We ran PBEsol on Pd2AuZn in Fm-3m and found that its unit cell volume is 239.0 Å³, its number of atoms in the cell is 16 and its volume per atom is 14.94 Å³. When cubic CdS in F-43m is calculated with mBEEF, the conventional cell volume is 206.4 Å³ and the number of atoms in the cell is 8. We ran optB88-vdW on K6S2Se in I4/mmm and found that its unit cell volume (18 atoms) is 625.0 Å³ and its volume per atom is 34.72 Å³. When B2NP in I-42d is calculated with r²SCAN, the unit-cell volume (Z = 4) is 137.6 Å³. When LaPdAs in P6_3/mmc is calculated with r2SCAN+rVV10, the volume of the conventional unit cell (Z = 2) is 132.8 Å³. We ran PBE on alpha-Sm and found that its conventional cell volume (hexagonal axes, 9 atoms) is 305.6 Å³ and its volume per atom is 33.95 Å³. When CaGa2Sb2 in R-3m is calculated with PET-MAD-S 1.6 (machine-learned potential), the unit cell volume (hexagonal axes, Z = 3) is 420.5 Å³ and the volume per atom is 28.03 Å³. We ran PBE on Sc2ZrCu2Si3 in Cmcm and found that its volume of the unit cell is 521.0 Å³, its number of atoms in the cell is 32 and its volume per atom is 16.28 Å³.